Within PET-OMAD-S (machine-learned potential), Cd1 Hg1 Pb1 S4 Zn1 [Cm, monoclinic] is found to have a lowest optical phonon at the zone centre (negative if imaginary) of 16.55 cm⁻¹.
hexagonal yttrium disilicide was studied in SOGGA, where its lowest optical phonon at the zone centre (negative if imaginary) equals 149.2 cm⁻¹.
Within SevenNet-l3i5 (machine-learned potential), Fe3 Sc1 Ti2 [P4/mmm, tetragonal] is found to have a lowest optical phonon at the zone centre (negative if imaginary) of 107.5 cm⁻¹.
Au2 In1 Sb1 [Pm, monoclinic] (uniaxial [010] strain of +0.75%) was studied in MACE-MPA-0 (machine-learned potential), where its lowest optical phonon at the zone centre (negative if imaginary) equals 31.99 cm⁻¹.
Within DFT (PBEsol), Cu3 Ru1 Y4 [P4/mmm, tetragonal] is found to have a lowest optical phonon at the zone centre (negative if imaginary) of 55.13 cm⁻¹, a resistivity from phonons at 300 K (in the basal plane) of 20.14 μΩ cm, a resistivity from phonons at 300 K (along c) of 24.95 μΩ cm, an electron-phonon coupling constant λ of 0.346 and an electrons' mean free path at 300 K of 6.667 nm.
CrB-type YGe was studied in DFT (PBEsol), where its lowest optical phonon at the zone centre (negative if imaginary) equals 108.5 cm⁻¹.
Ti1 V1 W1 [P4/nmm, tetragonal] was studied in MACE-MPA-0 (machine-learned potential), where its lowest optical phonon at the zone centre (negative if imaginary) equals 62.91 cm⁻¹.
Be1 Zn2 [I4/mmm, tetragonal] was studied in DFT (PBEsol), where its lowest optical phonon at the zone centre (negative if imaginary) equals 102.5 cm⁻¹.